When orthorhombic Gd₂ZrO₅ [Cmcm, orthorhombic] (calculated at 300 K) is calculated with DFT (r2SCAN), the 3rd-order/2nd-order force ratio in percent for thermal displacements with classical statistics is 14, the 100 × τ_4ph⁻¹/τ_total⁻¹ for heat-carrying modes is 6 and the Wigner coherence term as a percentage of total κL is 4.

When triclinic SrVO₃ [P1̄, triclinic] (calculated at 300 K) is calculated with r²SCAN+U, the 3rd-order/2nd-order force ratio in percent for thermal displacements with classical statistics is 15, the 100 × τ_4ph⁻¹/τ_total⁻¹ for heat-carrying modes is 12 and the Wigner coherence term as a percentage of total κL is 12.

We ran DFT (r2SCAN) on orthorhombic Cu₂SnSeS₂ [Cmc2₁, orthorhombic] (calculated at 300 K) and found that its 3rd-order/2nd-order force ratio in percent for thermal displacements with classical statistics is 24, its 100 × τ_4ph⁻¹/τ_total⁻¹ for heat-carrying modes is 18 and its Wigner coherence term as a percentage of total κL is 3.

We ran DFT (r2SCAN) on rhombohedral europium oxide fluoride [R3̄m, rhombohedral] (calculated at 300 K) and found that its 3rd-order/2nd-order force ratio in percent for thermal displacements with classical statistics is 16, its 100 × τ_4ph⁻¹/τ_total⁻¹ for heat-carrying modes is 4 and its Wigner coherence term as a percentage of total κL is 3.

When trigonal Mg₄V₂O₉ [P3̄c1, trigonal] (calculated at 300 K) is calculated with DFT (r2SCAN), the 3rd-order/2nd-order force ratio in percent for thermal displacements with classical statistics is 15, the 100 × τ_4ph⁻¹/τ_total⁻¹ for heat-carrying modes is 13 and the Wigner coherence term as a percentage of total κL is 18.

When SnSi2O6 [C2/c] (at 300 K) is calculated with DFT (r2SCAN), the 3rd-order/2nd-order force ratio in percent for thermal displacements with classical statistics is 13, the 100 × τ_4ph⁻¹/τ_total⁻¹ for heat-carrying modes is 8 and the Wigner coherence term as a percentage of total κL is 2.

When ZnIn2Te2Se2 [C2] (at 300 K) is calculated with r²SCAN+rVV10, the 3rd-order/2nd-order force ratio in percent for thermal displacements with classical statistics is 20, the 100 × τ_4ph⁻¹/τ_total⁻¹ for heat-carrying modes is 11 and the Wigner coherence term as a percentage of total κL is 1.

When orthorhombic Cs₂Pt₃S₄ [Fmmm, orthorhombic] (calculated at 300 K) is calculated with r²SCAN+rVV10, the 3rd-order/2nd-order force ratio in percent for thermal displacements with classical statistics is 20, the 100 × τ_4ph⁻¹/τ_total⁻¹ for heat-carrying modes is 13 and the Wigner coherence term as a percentage of total κL is 2.

We ran DFT (r2SCAN) on orthorhombic trilithium niobate [Pmn2₁, orthorhombic] (calculated at 600 K) and found that its 3rd-order/2nd-order force ratio in percent for thermal displacements with classical statistics is 24, its 100 × τ_4ph⁻¹/τ_total⁻¹ for heat-carrying modes is 11 and its Wigner coherence term as a percentage of total κL is 10.

We ran DFT (r2SCAN) on BeP2 [P41212] (at 300 K) and found that its 3rd-order/2nd-order force ratio in percent for thermal displacements with classical statistics is 15, its 100 × τ_4ph⁻¹/τ_total⁻¹ for heat-carrying modes is 4 and its Wigner coherence term as a percentage of total κL is 0.00.

We ran DFT (r2SCAN) on hexagonal Lu₃(SeO₃)₄F [P6₃, hexagonal] (calculated at 300 K) and found that its 3rd-order/2nd-order force ratio in percent for thermal displacements with classical statistics is 15, its 100 × τ_4ph⁻¹/τ_total⁻¹ for heat-carrying modes is 28 and its Wigner coherence term as a percentage of total κL is 27.

We ran r²SCAN+rVV10 on rhombohedral BTe [R3̄m, rhombohedral] (calculated at 300 K) and found that its 3rd-order/2nd-order force ratio in percent for thermal displacements with classical statistics is 14, its 100 × τ_4ph⁻¹/τ_total⁻¹ for heat-carrying modes is 4 and its Wigner coherence term as a percentage of total κL is 0.00.

We ran r²SCAN+rVV10 on orthorhombic Ba₂YScS₅ [Cmc2₁, orthorhombic] (calculated at 600 K) and found that its 3rd-order/2nd-order force ratio in percent for thermal displacements with classical statistics is 26, its 100 × τ_4ph⁻¹/τ_total⁻¹ for heat-carrying modes is 11 and its Wigner coherence term as a percentage of total κL is 20.

We ran r²SCAN+rVV10 on monoclinic SrBi₂O₄ [C2/m, monoclinic] (calculated at 300 K) and found that its 3rd-order/2nd-order force ratio in percent for thermal displacements with classical statistics is 16, its 100 × τ_4ph⁻¹/τ_total⁻¹ for heat-carrying modes is 9 and its Wigner coherence term as a percentage of total κL is 13.

We ran DFT (r2SCAN) on Be3Al2Si6O18 [P6/mcc] (at 300 K) and found that its 3rd-order/2nd-order force ratio in percent for thermal displacements with classical statistics is 12, its 100 × τ_4ph⁻¹/τ_total⁻¹ for heat-carrying modes is 6 and its Wigner coherence term as a percentage of total κL is 6.

When tetragonal NaEuCu₂F₈ [I422, tetragonal] (calculated at 300 K) is calculated with DFT (r2SCAN), the 3rd-order/2nd-order force ratio in percent for thermal displacements with classical statistics is 20, the 100 × τ_4ph⁻¹/τ_total⁻¹ for heat-carrying modes is 18 and the Wigner coherence term as a percentage of total κL is 18.